Simulation summary

Task: estimate the r²SCAN result for Mg2In [No. 2].
Answer: electrons per atom (filled shells, In 5s) 1.6, band centre from the Fermi level (filled shells, In 5s) -5.54 eV, electrons per atom (filled shells, In 5p) 3.2 and band centre from the Fermi level (filled shells, In 5p) -2.74 eV

Task: estimate the r²SCAN result for Y3NbPt12 [No. 123].
Answer: electrons per atom (filled shells, Y 4d) 2.2, band centre from the Fermi level (filled shells, Y 4d) -3.43 eV, electrons per atom (filled shells, Nb 4d) 4.0, band centre from the Fermi level (filled shells, Nb 4d) -3.91 eV, electrons per atom (filled shells, Pt 5d) 9.0 and band centre from the Fermi level (filled shells, Pt 5d) -3.27 eV

Task: estimate the r²SCAN result for LaAu4Ga4 [No. 137].
Answer: electrons per atom (filled shells, Ga 4s) 1.2, band centre from the Fermi level (filled shells, Ga 4s) -6.79 eV, electrons per atom (filled shells, Ga 4p) 2.3 and band centre from the Fermi level (filled shells, Ga 4p) -3.73 eV

Q: What does r2SCAN+rVV10 give for C4H6HgN8S2 [No. 14]?
A: The electrons per atom (filled shells, Hg 5d) is 9.9, the band centre from the valence band top (filled shells, Hg 5d) is -5.88 eV, the electrons per atom (filled shells, C 2p) is 2.7, the band centre from the valence band top (filled shells, C 2p) is -5.90 eV, the electrons per atom (filled shells, N 2p) is 3.1 and the band centre from the valence band top (filled shells, N 2p) is -4.87 eV.